Calculated properties

| Crystal | Symmetry | Theory | Remark | Result |
|---|---|---|---|---|
| trigonal BaCo$_2$O$_6$ | P-31m, no. 162 | mBEEF | - | unit cell volume 119.5 Å³; number of atoms in the cell 9 |
| Cu4AlInS6 | Cm | DFT-PBEsol | - | unit cell volume 444.4 Å³; number of formula units Z 2; volume per atom 18.52 Å³ |
| orthorhombic Ta$_4$Nb$_7$AsO$_{28}$F$_4$ | Cmm2, no. 35 | DFT-HSE06 | - | unit cell volume 1044 Å³; number of atoms in the cell 88 |
| tetragonal Ti$_5$Se$_4$ | I4/m, no. 87 | DFT-r2SCAN | - | unit cell volume (18 atoms) 327.5 Å³; volume per atom 18.20 Å³ |
| La2Cu2O5 | P-1 | DFT-r2SCAN | - | unit cell volume 348.6 Å³; number of atoms in the cell 27 |
| triclinic Ga$_5$Al$_7$O$_{18}$ | P1, no. 1 | DFT-r2SCAN | - | unit cell volume 269.1 Å³; number of atoms in the cell 30; volume per atom 8.970 Å³ |
| hexagonal Hf$_2$ZnN | P6$_3$/mmc, no. 194 | r²SCAN+SOC | - | unit cell volume (Z = 2) 124.0 Å³; volume per atom 15.50 Å³ |
| cubic Ca$_6$Si$_2$NF | Fm-3m, no. 225 | DFT-r2SCAN | - | unit cell volume 868.7 Å³; number of atoms in the cell 40 |
| rhombohedral AlInS$_2$ | R-3m, no. 166 | TM | - | unit cell volume (hexagonal axes) 237.7 Å³; number of formula units Z 3; volume per atom 19.81 Å³ |
| Mn3Co3AsP2 | P-62m | DFT-PBE | - | unit cell volume 106.8 Å³; number of atoms in the cell 9; volume per atom 11.87 Å³ |
| triclinic Sr$_{17}$Ta$_{10}$S$_{42}$ | P1, no. 1 | r²SCAN+rVV10 | - | unit cell volume 1773 Å³; number of atoms in the cell 69; volume per atom 25.70 Å³ |
| orthorhombic Sr$_3$Pb$_2$Ti$_6$SnO$_{18}$ | Amm2, no. 38 | DFT-r2SCAN | - | unit cell volume 782.4 Å³; number of atoms in the cell 60 |
| tetragonal MgSO$_4$ | I4$_1$/amd, no. 141 | PET-OMAD-S (machine-learned potential) | - | unit cell volume 244.6 Å³; number of formula units Z 4 |
| rhombohedral KCaBr$_3$ | R-3, no. 148 | DFT-HSE06 | - | unit cell volume (hexagonal axes, Z = 6) 1112 Å³ |
| rhombohedral Hf$_2$InN | R-3m, no. 166 | DFT-HSE06 | - | unit cell volume (hexagonal axes) 201.4 Å³; number of atoms in the cell 12; volume per atom 16.78 Å³ |
| monoclinic InB$_2$N$_3$ | C2/m, no. 12 | rev-vdW-DF2 | - | unit cell volume (24 atoms) 248.2 Å³; volume per atom 10.34 Å³ |
| trigonal CaZn$_2$N$_2$ | P-3m1, no. 164 | DFT-r2SCAN | - | unit cell volume 61.25 Å³; number of atoms in the cell 5 |
| K2Pt3Se4 | Fmmm | PET-OMat-S (machine-learned potential) | - | unit cell volume (Z = 4) 994.1 Å³ |
| triclinic Bi$_3$Sb$_3$Se$_4$S$_2$Te$_3$ | P1, no. 1 | r²SCAN+D3(BJ) | - | unit cell volume 438.8 Å³; number of formula units Z 1 |
| In3BAs4 | Amm2 | MACE-MPA-0 (machine-learned potential) | - | unit cell volume 406.6 Å³; number of formula units Z 2 |
| Hf2Co2Au | P4/mbm | PET-OMat-S (machine-learned potential) | - | unit cell volume (10 atoms) 159.2 Å³ |
| Mo2Ag2Cu | I4mm | EAM (force field) | doubtful: it relaxed to a cell whose proportions differ from the given one's by over 8% | unit cell volume 164.4 Å³; number of formula units Z 2; volume per atom 16.44 Å³ |
| SrLaMgTaO6 | Pc | DFT-r2SCAN | - | unit cell volume (Z = 2) 254.0 Å³ |
| tetragonal Hf$_2$TaSi$_2$ | P4/mbm, no. 127 | DFT-PBEsol | - | unit cell volume (10 atoms) 168.0 Å³ |
| orthorhombic Ti$_2$NbFe | Cmmm, no. 65 | PET-OMat-S (machine-learned potential) | - | unit cell volume 122.6 Å³; number of formula units Z 2; volume per atom 15.33 Å³ |
| tetragonal SrPtSn$_2$Si | I4mm, no. 107 | DFT-r2SCAN | - | unit cell volume (Z = 2) 234.0 Å³; volume per atom 23.40 Å³ |
| BaSr2CaMg4Co4Ga8 | I4/mmm | MACE-MPA-0 (machine-learned potential) | - | unit cell volume (40 atoms) 851.4 Å³; volume per atom 21.29 Å³ |
| monoclinic Sc$_2$SnSe$_2$S$_2$ | Cm, no. 8 | DFT-HSE06 | - | unit cell volume 350.2 Å³; number of atoms in the cell 14 |
| orthorhombic LuNiGa$_2$ | Cmcm, no. 63 | AM05 | - | unit cell volume (Z = 4) 254.8 Å³; volume per atom 15.93 Å³ |
| tetragonal Rb$_3$K$_3$Cu$_2$O$_2$ | P-4m2, no. 115 | DFT-PBE | - | unit cell volume 332.8 Å³; number of formula units Z 1 |
| orthorhombic SrLaCu$_4$Si$_4$ | Cmmm, no. 65 | DFT-PBEsol | - | unit cell volume 334.5 Å³; number of atoms in the cell 20 |
| hexagonal HCdOCl | P6$_3$mc, no. 186 | PET-OMat-S (machine-learned potential) | - | unit cell volume 128.3 Å³; number of formula units Z 2 |